formula & symmetry & functional & result \\
\hline
monoclinic ordered Cs$_2$Cd$_{0.5}$Zn$_{0.5}$Ge & #12 & MACE-MPA-0 (machine-learned potential) & unit cell volume 659.8 Å³; number of atoms in the cell 16 \\
monoclinic K$_2$PbSnO$_3$ & #4 & r2SCAN & unit cell volume 308.4 Å³; number of formula units Z 2 \\